DFT results

YAg2ScS4 (#10)
functional: HSE06 hybrid DFT
calculated band gap E_g: 2.51 eV

Li2SrSiO4 (#40)
functional: HSE06 hybrid DFT
calculated band gap E_g: 6.62 eV

Fr4KBr5 (I4/m)
functional: r2SCAN+rVV10
calculated band gap E_g: 4.35 eV

LiVN2 (#33)
functional: HSE06 hybrid DFT
calculated band gap E_g: 2.28 eV

Sc4PdNi2Cu (R-3m), +1.5% shear strain between [0001] and [1-100]
functional: HSE12s
calculated band gap E_g: 0.00 eV

AuZn (#10)
functional: r2SCAN meta-GGA
calculated band gap E_g: 0.00 eV
experiment: AuZn (CsCl type, Pm-3m): band gap 0 eV (a metal, no gap)

Cu3Ge (#44)
functional: r2SCAN meta-GGA
calculated band gap E_g: 0.00 eV

TiTaMn, (110) slab, about 11 Å thick, with vanadium in place of the outermost manganese
functional: HSE06 hybrid DFT
calculated band gap E_g: 0.00 eV

BaYScO4 (#62)
functional: r2SCAN meta-GGA
calculated band gap E_g: 4.23 eV

Ca4TeSe3 (R-3m)
functional: RS-DDH
calculated band gap E_g: 2.64 eV

V2FeB2 (#127)
functional: r2SCAN meta-GGA
calculated band gap E_g: 0.00 eV

Zr4PtAu3 (Cm)
functional: r2SCAN meta-GGA
calculated band gap E_g: 0.00 eV